First-principles data

With r2SCAN+U, we obtain for TlMnF4·H2O [C2/c, #15] an energy above the ground-state hull of 0.0 meV atom⁻¹, a ρ of 5.16 g/cc and an energy of formation including the spin-orbit interaction of -2.058 eV atom⁻¹. With r2SCAN+rVV10, we obtain for PaTbSr2P4 [P2/m, #10] (remark: 4f levels left out) an energy above the ground-state hull of 10 meV atom⁻¹ and a ρ of 5.57 g/cc.